Simulation summary

tetragonal BaMnC (No. 129); r2SCAN+rVV10; ρλ figure of merit along the worst transport axis: 250 ×10⁻¹⁶ Ω m²
tetragonal HfRu2B2 (No. 139); DFT-PBEsol; frequency of the lowest Γ-point optical mode (negative values denote imaginary frequencies): 123.0 cm^-1
triclinic Hg3(BF4)2F4 (No. 2); HSE06+D3; magnetization M: 0.00 μB per atom
Mo2OsB2 (Pnnm); DFT-r2SCAN; calculated E_gap with SO coupling: 0.00 eV
cubic WFe4Zn (No. 216), substitutional manganese on the iron site, 1 out of 16; PBEsol+DMFT; largest lasting magnetic moment of any d shell in the paramagnetic regime: 1.233 μB; largest equal-time local magnetic moment of any d shell: 2.335 μB
triclinic SnVO(PO4) (No. 2); r2SCAN+U; electric field gradient Vzz at P: 0.51 ×10²¹ V/m²; quadrupole asymmetry parameter for phosphorus: 0.67
PdAsSe (P21/c); DFT-r2SCAN; number of 4p electrons per selenium atom in filled states: 4.3; Se 4p-band center vs. EF (occupied states): -3.98 eV
triclinic Al4SnO8 (No. 2); DFT-r2SCAN; calculated electronic band gap: 3.67 eV